First-principles data

A Mo<sub>In</sub>-F<sub>i</sub> pair in bixbyite In<sub>2</sub>O<sub>3</sub> (Ia-3, no. 206) was studied in PBE0 (remark: Mo_In–F_i(+2) is lower with its parts further apart; F_i can rearrange into a lower defect), where its binding energy (positive if they attract) (Mo_In(+3) + F_i(-1) → Mo_In–F_i(+2)) equals 1.18 eV.
AlB3AsSb3 (Pmm2) was studied in r2SCAN, where its formation energy equals 0.20 eV per atom.
TaIrTe<sub>4</sub>(001) [Pmn2<sub>1</sub>] grown on CuAl(001) [C2/m] was studied in r2SCAN+rVV10, where its work of separation equals 0.931 J/m², its shortest distance across equals 2.46 Å and its contact potential equals 0.0730 eV.
Within r2SCAN, GaCsTe<sub>2</sub> (I-42d, no. 122) is found to have a net magnetic moment of 0.00 μB per atom.